With HSE06, we obtain for trigonal TlNpVBr6 (space group P-31c, no. 163) a theoretical E_gap of 3.67 eV.
With HSE06, we obtain for hexagonal CaAgBi (space group P63/mmc, no. 194) a theoretical E_gap of 0.00 eV.